Calculated properties

O6RuSr2Ti (Fm-3m) by WC -> net moment 1.99 μB/formula unit
IrTe (P6_3/mmc) by r2SCAN+rVV10 -> net moment 0.00 μB/formula unit
ClFV (Pmma) by r2SCAN+U -> net moment 0.00 μB/formula unit
Ga4MgPt (Cmcm) by r2SCAN+rVV10 -> net moment 0.00 μB/formula unit
BiCaO6Sb (P312) by r2SCAN+rVV10 -> net moment 0.00 μB/formula unit
Na3CO2I3 (R-3c) by GGA-PBE -> net moment 0.00 μB/formula unit
CsGdTe4 (P4/nbm) by r2SCAN+rVV10 -> net moment 0.00 μB/formula unit
zincblende AsGa by r²SCAN -> net moment 0.00 μB/formula unit